First-principles data

Q: What does mBEEF give for ordered HgS0.75Se0.25 (I4/mmm)?
A: The unit cell volume is 349.2 Å³ and the number of atoms in the cell is 16.

Q: What does r2SCAN+D3(BJ)-ATM give for Cd2CaCs2Te4 (C2/m)?
A: The unit cell volume is 682.4 Å³ and the number of formula units Z is 2.

Q: What does DFT-PBEsol give for Hf2N2O (P-1)?
A: The unit cell volume (20 atoms) is 246.3 Å³.

Q: What does r2SCAN+U give for Ti6Hf2BaLi6O20 (R-3)?
A: The unit cell volume (hexagonal axes, 105 atoms) is 1168 Å³.

Q: What does HISS give for Al3Ga4P3Sb4 (R3m)?
A: The unit cell volume (hexagonal axes) is 1042 Å³, the number of atoms in the cell is 42 and the volume per atom is 24.82 Å³.

Q: What does DFT-HSE06 give for Ni4CdSc (F-43m)?
A: The unit cell volume is 318.1 Å³ and the number of formula units Z is 4.

Task: estimate the optB86b-vdW result for ordered TaTe0.5Se0.5 (P-6m2).
Answer: unit cell volume 77.44 Å³, number of atoms in the cell 4 and volume per atom 19.36 Å³

Q: What does r2SCANh give for Mo3ReAsTe7 (Pm)?
A: The unit cell volume is 336.5 Å³, the number of atoms in the cell is 12 and the volume per atom is 28.04 Å³.

Q: What does SevenNet-l3i5 (machine-learned potential) give for BiPtZr6Sb (P-6)?
A: The unit cell volume (9 atoms) is 203.8 Å³ and the volume per atom is 22.64 Å³.

Q: What does r2SCAN+rVV10 give for BaAsSe3 (P21/c)?
A: The unit cell volume (20 atoms) is 601.2 Å³ and the volume per atom is 30.06 Å³.

Q: What does HSE12 give for Cu3Pt2Co (Cmcm) (remark: doubtful)?
A: The unit cell volume (24 atoms) is 323.8 Å³ and the volume per atom is 13.49 Å³.

Task: estimate the DFT-r2SCAN result for HfIr6Al5 (Immm).
Answer: unit cell volume (Z = 2) 340.3 Å³